Simulation summary

Q: What does r2SCAN meta-GGA give for BiO6RhSb (space group P-31c, #163)?
A: The field gradient Vzz (Sb) is 5.36 ×10²¹ V/m², the field gradient's asymmetry (Sb) is 0.00, the quadrupole coupling size (Sb) is 70.4 MHz, the highest NQR line (Sb) is 21.1 MHz, the field gradient Vzz (O) is -10.1 ×10²¹ V/m² and the field gradient's asymmetry (O) is 0.14.

Q: What does r2SCAN meta-GGA give for MoNbTaTi (space group Imm2, #44)?
A: The field gradient Vzz (Mo) is 6.27 ×10²¹ V/m², the field gradient's asymmetry (Mo) is 0.15, the quadrupole coupling size (Mo) is 3.34 MHz and the highest NQR line (Mo) is 0.996 MHz.

Q: What does r2SCAN meta-GGA give for Fe6La12Sn (space group Im-3, #204)?
A: The field gradient Vzz (La) is -9.59 ×10²¹ V/m², the field gradient's asymmetry (La) is 0.68, the quadrupole coupling size (La) is 47.8 MHz, the highest NQR line (La) is 9.73 MHz, the field gradient Vzz (Fe) is -2.98 ×10²¹ V/m² and the field gradient's asymmetry (Fe) is 0.61.

Q: What does r2SCAN meta-GGA give for TiMo7 (space group P4/mmm)?
A: The field gradient Vzz (Ti) is 0.28 ×10²¹ V/m², the field gradient's asymmetry (Ti) is 0.00, the quadrupole coupling size (Ti) is 1.64 MHz and the highest NQR line (Ti) is 0.352 MHz.

Q: What does r2SCAN+U give for Cl2I4NpRb2 (space group C2/m, #12)?
A: The field gradient Vzz (Rb) is -1.12 ×10²¹ V/m², the field gradient's asymmetry (Rb) is 0.62, the quadrupole coupling size (Rb) is 3.63 MHz, the highest NQR line (Rb) is 1.93 MHz, the field gradient Vzz (I) is 17.4 ×10²¹ V/m² and the field gradient's asymmetry (I) is 0.45.

Task: estimate the r2SCAN+rVV10 result for AgAs2F12 (space group P-1, #2).
Answer: field gradient Vzz (Ag) -22.9 ×10²¹ V/m², field gradient's asymmetry (Ag) 0.16, field gradient Vzz (As) 3.93 ×10²¹ V/m², field gradient's asymmetry (As) 0.81, quadrupole coupling size (As) 29.6 MHz and highest NQR line (As) 16.3 MHz

Task: estimate the r2SCAN meta-GGA result for Ac2K2O10Zr3 (space group I4/mmm, #139).
Answer: field gradient Vzz (K) 0.19 ×10²¹ V/m², field gradient's asymmetry (K) 0.00, quadrupole coupling size (K) 0.277 MHz, highest NQR line (K) 0.139 MHz, field gradient Vzz (Ac) 7.55 ×10²¹ V/m² and field gradient's asymmetry (Ac) 0.00

Task: estimate the r2SCAN+U result for Cr2MnO8Rb (space group P-1, #2).
Answer: field gradient Vzz (Rb) -5.06 ×10²¹ V/m², field gradient's asymmetry (Rb) 0.32, quadrupole coupling size (Rb) 16.3 MHz, highest NQR line (Rb) 8.31 MHz, field gradient Vzz (Mn) -2.83 ×10²¹ V/m² and field gradient's asymmetry (Mn) 0.11